At the r2SCAN+rVV10 with HSE06 band edges level, P4/mbm Mo3B2(110) on R-3m RbTbSe2(10-14) (remark: this method failed a lab check: a barrier's change between two metals on one substrate; 4f levels left out) shows an electron barrier of 0.52 eV and a hole barrier of 2.02 eV.

According to r2SCAN+rVV10 with HSE06 band edges, Ni3Se2(10-11) on BaSnO3(100), fit 3 (remark: this method failed a lab check: a barrier's change between two metals on one substrate) has an electron barrier of 0.287 eV and a hole barrier of 2.30 eV.

At the r2SCAN+rVV10 with HSE06 band edges level, TaAs(103) on InF3(10-14) (remark: this method failed a lab check: a barrier's change between two metals on one substrate) shows an electron barrier of 0.747 eV and a hole barrier of 5.69 eV.

At the r2SCAN+rVV10 with HSE06 band edges level, Zn(0001) on hexagonal GaN(10-10) (remark: this method failed a lab check: a barrier's change between two metals on one substrate) shows an electron barrier of 1.10 eV and a hole barrier of 2.10 eV.

According to r2SCAN with HSE06 band edges, the Ge(110)/W interface has an electron barrier of 0.488 eV and a hole barrier of 0.165 eV. Experimentally, W on Ge has a Schottky barrier for electrons of 0.48 eV (300 K, n-type, highest reported value).

At the r2SCAN+rVV10 with HSE06 band edges level, NdCd(110) on tetragonal PbTiO3(100) (remark: this method failed a lab check: a barrier's change between two metals on one substrate; 4f levels left out) shows an electron barrier of 0.20 eV and a hole barrier of 2.66 eV.

At the r2SCAN+rVV10 with HSE06 band edges level, ScTe(10-10) on triclinic HfZrO4(110) [baddeleyite (110)] (remark: this method failed a lab check: a barrier's change between two metals on one substrate) shows an electron barrier of 0.67 eV and a hole barrier of 4.70 eV.

At the r2SCAN meta-GGA level, substitutional W on the Ti site at the TiN(001)/Si(001) interface (areal density 1.35 × 10¹⁴ cm⁻²) (remark: an idealized interface; this method failed its lab check) shows an electron barrier of 0.52 eV and a hole barrier of 0.26 eV.

At the r2SCAN with hybrid band edges level, a-Sc0.8Y0.2O1.5 on GaN (remark: a learned potential made the glass; this method failed a lab check: barrier for electrons) shows an electron barrier of 1.766 eV.

According to r2SCAN+rVV10 with HSE06 band edges, AlB2(10-12) on GaSb(110) (remark: this method failed a lab check: a barrier's change between two metals on one substrate) has an electron barrier of 0.25 eV and a hole barrier of 0.36 eV.

At the r2SCAN with HSE06 band edges level, the InGaP2(110)/YAs interface (remark: this method failed a lab check: a barrier's change between two contacts on one III–V crystal; this method failed a lab check: a barrier's change between two nitrides or other such compounds on Si or Ge) shows an electron barrier of 0.994 eV and a hole barrier of 0.739 eV.

According to r2SCAN+rVV10 with HSE06 band edges, Zn(0001) on ScNiBi(110) (remark: this method failed a lab check: a barrier's change between two metals on one substrate) has an electron barrier of 0.24 eV and a hole barrier of -0.03 eV.